Computed values

G0W0 with spin-orbit coupling predicts that monoclinic ZnSnSbP in Cc has a calculated VBM–CBM gap of 0.83 eV.